First-principles data

## melt-quenched amorphous SbTeS (atomic ratio Sb:Te:S = 50:22:28)
r2SCAN+rVV10 results
remark: a learned potential made the glass
material density: 5.188 g/cm^3
Young's modulus of elasticity: 21.661 GPa
average CN: 2.623
bond length averaged over all bonds: 2.718 angstrom
E$_{form}$: -0.066 eV atom⁻¹

## TiTe$_5$ (Cmcm, No. 63)
vdW-DF3-opt2 results
D$_{calc}$: 6.08 g/cm^3
E$_{compound}$ − E$_{competing}$ phases: 9 meV atom⁻¹
total density of states (TDOS) at E$_F$: 0.22 per eV per atom

## Ba3Ru2O7 (I4/mmm)
DFT-r2SCAN results
D$_{calc}$: 6.99 g/cm^3
E$_{compound}$ − E$_{competing}$ phases: 10 meV atom⁻¹
atomization energy per atom: 5.41 eV atom⁻¹
total density of states (TDOS) at E$_F$: 0.17 per eV per atom

## In$_6$P$_5$As (Pmm2, No. 25)
DFT-r2SCAN results
D$_{calc}$: 4.854 g/cm^3
avg. NN distance r$_{NN}$: 2.564 angstrom
unit-cell edge length a: 4.201 angstrom
lattice constant b: 12.61 angstrom
lattice parameter c: 5.934 angstrom
avg. NN distance at the In site (4 neighbors): 2.572 angstrom

## YSn4 (I4/m)
DFT-r2SCAN results
D$_{calc}$: 7.20 g/cm^3
E$_{compound}$ − E$_{competing}$ phases: 119 meV atom⁻¹
atomization energy per atom: 3.70 eV atom⁻¹
total density of states (TDOS) at E$_F$: 0.43 per eV per atom

## amorphous Si71B29 oxide
r2SCAN+rVV10 results
remark: a learned potential made the glass
material density: 2.101 g/cm^3
Young's modulus of elasticity: 53.466 GPa
mean coordination of the cations: 3.702
bond length averaged over all bonds: 1.561 angstrom
E$_{form}$: -2.856 eV atom⁻¹

## AuIr$_3$La$_2$As$_4$ (P$\bar{4}$m2, No. 115)
DFT-r2SCAN results
D$_{calc}$: 11.6 g/cm^3

## Cu$_2$Y$_3$ (P4/mbm, No. 127)
r2SCAN+rVV10 results
D$_{calc}$: 5.62 g/cm^3
E$_{compound}$ − E$_{competing}$ phases: 43 meV atom⁻¹
atomization energy per atom: 4.40 eV atom⁻¹
total density of states (TDOS) at E$_F$: 0.94 per eV per atom

## amorphous Sb43Ge11Se25Te21
r2SCAN+rVV10 results
remark: a learned potential made the glass
material density: 5.60 g/cm^3

## TcAl$_7$Y$_{24}$O$_{48}$ (P1, No. 1)
DFT-r2SCAN results
D$_{calc}$: 5.05 g/cm^3
E$_{compound}$ − E$_{competing}$ phases: 49 meV atom⁻¹
atomization energy per atom: 6.98 eV atom⁻¹

## Tl$_4$LiF$_5$ (I4/m, No. 87)
r2SCAN+rVV10 results
D$_{calc}$: 8.78 g/cm^3
E$_{compound}$ − E$_{competing}$ phases: 5 meV atom⁻¹
atomization energy per atom: 3.69 eV atom⁻¹

## TaCa$_3$N$_3$ (Cmcm, No. 63)
DFT-r2SCAN results
D$_{calc}$: 4.77 g/cm^3
E$_{compound}$ − E$_{competing}$ phases: 17 meV atom⁻¹
atomization energy per atom: 5.33 eV atom⁻¹